According to optB86b-vdW, trigonal Cd₂AsCl [P3m1, trigonal] has a cell volume of 117.9 Å³, a number of formula units Z of 1 and a volume per atom of 29.47 Å³. According to PET-OMat-S (machine-learned potential), cubic SrZn₂Y [Fm3̄m, cubic] has a cell volume (Z = 4) of 412.6 Å³. At the r2SCAN meta-GGA level, orthorhombic Ta₂CoRh₅ [Pbam, orthorhombic] shows a unit cell volume (Z = 2) of 226.4 Å³. According to r2SCAN meta-GGA, orthorhombic SrPdO₃ [Cmcm, orthorhombic] has a unit-cell volume of 245.2 Å³ and a number of formula units Z of 4. At the r2SCAN meta-GGA level, orthorhombic BaH₂ shows a volume of the unit cell (12 atoms) of 221.1 Å³ and a volume per atom of 18.43 Å³. At the RPBE level, trigonal SnGeSi [P3m1, trigonal] shows a conventional cell volume of 332.2 Å³ and a number of atoms in the cell of 12. According to GGA-PBEsol, trigonal Ru₄RhNi [P3m1, trigonal] has a unit cell volume of 77.74 Å³, a number of formula units Z of 1 and a volume per atom of 12.96 Å³. According to PET-OMat-S (machine-learned potential), hexagonal BaHfAs₂ [P6₃/mmc, hexagonal] has a unit cell volume of 214.5 Å³, a number of atoms in the cell of 8 and a volume per atom of 26.81 Å³.